Computed values

Q: What does SevenNet-l3i5 (machine-learned potential) give for RbYSe2 (R-3m)?
A: The cell volume V (hexagonal axes, Z = 3) is 376.5 Å³ and the volume per atom is 31.37 Å³.

Q: What does HSE06 give for Na2CuSnCl6 (R3)?
A: The unit cell volume (hexagonal axes) is 727.5 Å³, the number of atoms in the cell is 30 and the volume per atom is 24.25 Å³.

Task: estimate the GGA-PBEsol result for niobium arsenide (NbAs) (I41md).
Answer: conventional cell volume 137.1 Å³ and number of formula units Z 4

Task: estimate the r²SCAN result for thorium digermanide (ThGe2) (Cmmm).
Answer: volume of the conventional unit cell 282.1 Å³ and number of atoms in the cell 12

Task: estimate the r²SCAN result for A15 W3Si.
Answer: unit cell volume (8 atoms) 118.6 Å³

Task: estimate the r2SCAN+D4 result for WO2Cl2 (Pmc21).
Answer: conventional cell volume 237.3 Å³ and number of atoms in the cell 10

Task: estimate the r2SCAN+rVV10 result for bismuth triiodide (BiI3) (Imm2).
Answer: volume of the conventional unit cell 344.0 Å³, number of atoms in the cell 8 and volume per atom 43.00 Å³

Q: What does GGA-PBE give for TlAgTe2 (I-4m2)?
A: The volume of the conventional unit cell is 241.9 Å³ and the number of formula units Z is 2.

Q: What does GGA-PBE give for CoNiGeSi (P21)?
A: The unit cell volume is 95.53 Å³ and the number of atoms in the cell is 8.

Q: What does r²SCAN give for La3Cu4P4O2 (I4/mmm)?
A: The unit-cell volume (26 atoms) is 439.4 Å³.

Task: estimate the rSCAN result for zircon-type ScAsO4 (I41/amd).
Answer: unit cell volume (24 atoms) 277.4 Å³ and volume per atom 11.56 Å³

Q: What does GGA-PBEsol give for Ti2VAu (Ama2)?
A: The volume of the unit cell (16 atoms) is 243.9 Å³ and the volume per atom is 15.25 Å³.

Q: What does GGA-PBEsol give for Cr5MoGe2 (P-4m2)?
A: The unit cell volume (Z = 1) is 97.61 Å³.

Q: What does GGA-PBEsol give for In2PAs (P3m1)?
A: The cell volume V is 321.4 Å³ and the number of formula units Z is 3.

Q: What does r²SCAN give for TaMo2C (I4/mmm)?
A: The unit cell volume (8 atoms) is 110.2 Å³.

Q: What does r2SCAN+rVV10 give for Ge2SiSe4Br4 (P2221)?
A: The volume of the unit cell is 701.8 Å³ and the number of formula units Z is 2.

Q: What does r²SCAN give for FeIr8 (I4/mmm)?
A: The unit-cell volume (Z = 2) is 252.2 Å³ and the volume per atom is 14.01 Å³.

Task: estimate the rev-vdW-DF2 result for Pd3Ag5 (R-3m).
Answer: conventional cell volume (hexagonal axes) 390.5 Å³ and number of formula units Z 3

Task: estimate the r²SCAN result for Ba3CaGa3 (P63/mmc).
Answer: unit cell volume (14 atoms) 473.8 Å³

Task: estimate the GGA-PBEsol result for TaWC2 (R-3m).
Answer: cell volume V (hexagonal axes) 126.9 Å³ and number of formula units Z 3

Task: estimate the SevenNet-l3i5+D3(BJ) (machine-learned potential) result for barium thioaluminate (BaAl2S4) (P4/nbm).
Answer: conventional cell volume (14 atoms) 350.7 Å³

Q: What does GGA-PBEsol give for VNi (P4/mmm)?
A: The unit-cell volume is 22.84 Å³ and the number of atoms in the cell is 2.

Q: What does r2SCAN-L give for LuZr2N3 (I4/mmm)?
A: The unit cell volume (12 atoms) is 149.3 Å³ and the volume per atom is 12.44 Å³.

Task: estimate the r2SCAN+rVV10 result for Cs2FeCrS4 (C2).
Answer: unit cell volume (16 atoms) 462.7 Å³

Task: estimate the r²SCAN result for La2AsN (P4/mmm).
Answer: unit cell volume (4 atoms) 98.73 Å³

Task: estimate the r²SCAN result for Nb7Ga24Bi (P4/mmm).
Answer: cell volume 523.2 Å³ and number of atoms in the cell 32

Task: estimate the GGA-PBEsol result for PdAgO2 (C2/m).
Answer: conventional cell volume (Z = 4) 214.5 Å³

Task: estimate the GGA-PBEsol result for Rb2Sb2STe2Se (P1).
Answer: unit cell volume (8 atoms) 297.4 Å³

Q: What does r²SCAN give for Ti2NbGe6 (C222)?
A: The cell volume (Z = 2) is 286.1 Å³.

Q: What does vdW-DF3-opt2 give for Pt4SiGe (Imma)?
A: The unit cell volume is 372.0 Å³ and the number of atoms in the cell is 24.

Q: What does r²SCAN give for MgRuRhIrGeSi (Pnma)?
A: The volume of the conventional unit cell is 344.4 Å³ and the number of atoms in the cell is 24.

Task: estimate the GGA-PBEsol result for NaCl-type scandium phosphide.
Answer: unit cell volume 144.5 Å³, number of formula units Z 4 and volume per atom 18.06 Å³